formula; symmetry; method; average distance from the Zr site to its 6 nearest neighbors [Å]
Zr2CN; C2/m, no. 12; r²SCAN; 2.326